Formula & Symmetry & Case & Functional & Remark & Result \\
\hline
orthorhombic Be1 Cu2 Se4 Sn1 & Fmm2 & - & DFT-PBEsol & doubtful: it relaxed to a cell whose proportions differ from the given one's by over 8% & density of states within about 0.4 eV of the Fermi energy 0.205 states/eV per atom; relative energy E_rel (reference: I4̄ ordering) 11.40 meV per atom \\
trigonal Mo3 S7 Se1 Ta1 & P3m1 & - & DFT (LDA) & - & density of states within about 0.4 eV of the Fermi energy 0.191 states/eV per atom \\
rhombohedral Fe3 Ga2 & R3̄m & Ge_{Ga} defect, 1 of 14 replaced & DFT-PBEsol & - & density of states within about 0.4 eV of the Fermi energy 0.695 states/eV per atom; spin polarization P close to the Fermi level -29.47 %; total spin magnetic moment of the cell 42.61 μB; highest spin moment of any atom 2.272 μB \\
B20 NiSi & P213 & - & DFT-PBEsol & - & density of states within about 0.4 eV of the Fermi energy 0.353 states/eV per atom \\